Simulation summary

formula	symmetry	case	functional	remark	result
rhombohedral ordered NaBr0.5I0.5	R-3m, rhombohedral	P2/m order with 50% unlike pairs	HSE12	-	calculated band gap 4.67 eV
cubic Ti3Sn	Pm-3n, cubic	-	GGA-PBEsol	doubtful	phonon-limited resistivity at 300 K 143.3 μΩ cm